1. CaYZnIn (P4mm): DFT-r2SCAN states at the Fermi level per eV per atom of its element (Ca 3d) 0.34, states at the Fermi level per eV per atom of its element (Y 4d) 0.69, states at the Fermi level per eV per atom of its element (Zn 3d) 0.007, states at the Fermi level per eV per atom of its element (In 5s) 0.032, states at the Fermi level per eV per atom of its element (In 5p) 0.34
2. Na2SO3 (P21/c): DFT-HSE06 calculated band gap 6.59 eV
3. Ba6Sr3Ca2 (C2/m): DFT-r2SCAN mean Bader charge (Ba) 0.29 e, mean Bader charge (Sr) -0.18 e, mean Bader charge (Ca) -0.52 e
4. CaLaO2(O2) (Cm): DFT-r2SCAN other spins edge below the valence band top 0.32 eV, other spins edge above the conduction band bottom 4.05 eV
5. Si4C3Ge (Pmm2), at a pressure of 3 GPa: DFT-PBEsol lowest optical phonon at the zone centre (negative if imaginary) 136.7 cm⁻¹
6. Sc5Ir6In (Immm): DFT-r2SCAN field gradient Vzz (In) 1.06 ×10²¹ V/m², field gradient's asymmetry (In) 0.82, quadrupole coupling size (In) 19.8 MHz, highest NQR line (In) 3.11 MHz
7. Rb2AgNbS4 (Fddd): r²SCAN+rVV10 highest phonon frequency 447 cm-1, highest longitudinal phonon frequency at gamma 444 cm-1, mean phonon frequency 168 cm-1, Debye temperature of the mean phonon frequency 323 K, widest phonon gap 148 cm-1, zero point energy 31.3 meV/atom
8. Sr3MgPt8 (R3m): DFT-r2SCAN bulk modulus 139 GPa
9. TiNiRuZn (Pmmm): DFT-r2SCAN mean Bader charge (Ti) 1.42 e, mean Bader charge (Ni) -0.56 e, mean Bader charge (Ru) -0.95 e, mean Bader charge (Zn) 0.09 e
10. KCuMn2Br8 (P-3): r²SCAN+U+rVV10 field gradient's asymmetry (Mn) 0.00, quadrupole coupling size (Mn) 5.07 MHz, highest NQR line (Mn) 1.52 MHz
11. Ca2MnAs2 (Ibam): DFT-r2SCAN mean field temperature 905 K, Curie Weiss temperature -969 K, magnon bandwidth 98 meV, fastest magnon speed 45 km/s
12. MnNiZn6 (Fm-3m): PBEsol+DMFT (remark: not the ground state) largest lasting moment of a d shell in the paramagnet 2.270 μB, largest instantaneous moment of a d shell 2.741 μB
13. Ti4ZnC2Sb (P-6m2): DFT-r2SCAN formation energy -0.68 eV per atom
14. Ba2AlIr3O12 (R-3m): DFT-r2SCAN largest spin moment within a sphere 0.87 μB
15. melt-quenched amorphous Si33.3B6.3O29N31.4: r²SCAN+rVV10 (remark: a learned potential made the glass) harmonic heat capacity (100 K) 0.204 J/(g K), harmonic heat capacity (150 K) 0.358 J/(g K), harmonic heat capacity (200 K) 0.498 J/(g K), harmonic heat capacity (250 K) 0.620 J/(g K), harmonic heat capacity (300 K) 0.725 J/(g K), harmonic heat capacity (400 K) 0.886 J/(g K)
16. Al2SeSH2 (P1): rVV10 shear modulus (Hill average) 12.27 GPa, Young's modulus (Hill average) 30.09 GPa, Poisson's ratio (Hill average) 0.226
17. Sr3RuO6 (R-3): DFT-r2SCAN mean phonon frequency 293 cm-1, Debye temperature of the mean phonon frequency 563 K, widest phonon gap 52 cm-1, zero point energy 54.6 meV/atom, isochoric specific heat at 298 K 0.448 J/(g K)
18. Fm-3m LaH2(110) on P63/mmc LaSeF(10-10): r²SCAN+rVV10 shortest distance across 2.35 Å, interface dipole -1.02 eV
19. CoVO3 (Cmcm): HISS lowest optical phonon at the zone centre (negative if imaginary) 84.32 cm⁻¹
20. Sr7Sn3N2 (Cmmm): DFT-r2SCAN sunlight absorbed by an opaque piece 62 %, daylight through a 10 nm film 39 %, width of hyperbolic range 0.00 eV, mean interband ε2 from 800 to 2500 nm 7.5
21. Nb3Pt4Al2 (C2/m): DFT-r2SCAN permittivity at 633 nm (ε1) -2.3, permittivity at 633 nm (ε2) 30
22. Ca2ThNpN4 (P2/m): DFT-r2SCAN calculated band gap 0.31 eV
23. Ca2ScO3 (Immm): phonons alone in r²SCAN, at 300 K mean free path of electrons at 300 K in r2SCAN, with any correction for spin-orbit coupling 6.9 nm, phonon-limited resistivity at 300 K 23.78 μΩ cm
24. MnSnO4 (I-4m2): r²SCAN+U log moment slope with log volume 0.81, hydrostatic bulk modulus 170 GPa